Computed values

r2SCAN+rVV10 run on MnLaBaSe4 (#63) finished: magnetic moment per atom = 0.57 μB/atom
DFT (r2SCAN) run on ZrPtAu (I4mm) finished: magnetic moment per atom = 0.00 μB/atom
hybrid DFT (HSE06) run on HfFe2Al (Fm-3m), -1% uniaxial strain along [110] finished: magnetic moment per atom = 0.25 μB/atom
DFT-LDA run on RuFe2Cr (#139) finished: magnetic moment per atom = 0.12 μB/atom